formula & space group & case & theory & remark & result \\
\hline
A15 Nb₃Au & - & (111) face & r2SCAN meta-GGA & - & surface energy σ 2.27 J/m2 \\
ScAu4 & I4/m & +2.4% uniaxial strain along [110], other dimensions held & PET-OMat-S (machine-learned potential) & - & strain-induced change in total energy 5.195 meV per atom; σ (uniaxial, tension positive) 3.688 GPa \\
HfNbNi2Si4 & P4mm & - & r2SCAN + spin-orbit coupling & - & orbital contribution to the Ni magnetic moment with spins oriented along the c axis 0.031 μB; orbital moment per Nb atom (M ∥ a) -0.001 μB; orbital moment per Ni atom (M ∥ a) 0.020 μB \\
monoclinic LaAsP₄ & P2₁/m, No. 11 & - & HSE06 hybrid DFT & - & calculated smallest direct gap 1.42 eV; calculated fundamental gap including spin–orbit effects 0.64 eV \\
hexagonal Zr₄AuC₂Sb & P6̄m2, No. 187 & - & r2SCAN meta-GGA & - & CIELAB lightness 74; a* (CIELAB colour) 4; CIELAB b* (+ yellow, − blue) 5; C* 7 \\
triclinic BaAg₂GeSe₃S & P1, No. 1 & - & r2SCAN + spin-orbit coupling & The undoped crystal's own electrons and holes change the coefficient by 10 μV/K or more up to 10¹⁹ per cm³ at 900 K, and the second set's often at heavier doping and lower temperature too. Those values hang on the gap, and on giving electrons and holes the same relaxation time. r2SCAN usually makes a gap too narrow. HSE06 gives these bands a gap of 1.13 eV & intrinsic conductivity per relaxation time σ/τ at room temperature along the least conductive axis 8.1e-06 ×10¹⁸ per Ω m s; intrinsic conductivity per relaxation time σ/τ at 600 K along the least conductive axis 0.0075 ×10¹⁸ per Ω m s; intrinsic conductivity per relaxation time σ/τ at 900 K along the least conductive axis 0.094 ×10¹⁸ per Ω m s \\
triclinic V₄O₅F₇ & P1, No. 1 & - & r2SCAN+U & - & mean Bader charge on vanadium atoms 2.31 e; mean Bader charge on oxygen atoms -0.86 e; mean Bader charge on fluorine atoms -0.70 e \\
tetragonal ReGaSi & P4/nmm, No. 129 & - & r2SCAN meta-GGA & - & Re-site V_zz -19.3 ×10²¹ V/m²; Re-site field-gradient asymmetry parameter 0.00; magnitude of e²qQ/h at the Re site 904 MHz; highest NQR transition frequency for Re 271 MHz; Ga-site V_zz -3.62 ×10²¹ V/m²; Ga-site field-gradient asymmetry parameter 0.00 \\
monoclinic Cr₂MoO₈ & Cm, No. 8 & - & r2SCAN+U+rVV10 & - & electron effective mass along [010] 1.8 m_e; electron effective mass along the c axis 5.8 m_e \\
BaFe2(PO4)2 & P1 & at 300 K & r2SCAN+U & - & grain-interior phonon thermal conductivity parallel to a at 100 nm grain size 2.8 W/mK; κ_L ∥ b (within one 100 nm grain) 3.0 W/mK; intragrain lattice thermal conductivity along c for a grain size of 100 nm 1.5 W/mK \\
P-62m NaO(0001) on Pnnm InS(101) & - & - & r2SCAN+rVV10 with HSE06 band edges & - & valence band lineup (NaO measured from InS) -0.39 eV; conduction band lineup (NaO measured from InS) 1.70 eV \\
tetragonal Tl₂SeBr₂Cl₄ & I4/m, No. 87 & - & r2SCAN+rVV10 & - & occupation n_3p per Cl atom 5.3; Cl 3p-band center vs. VBM (occupied states) -1.88 eV \\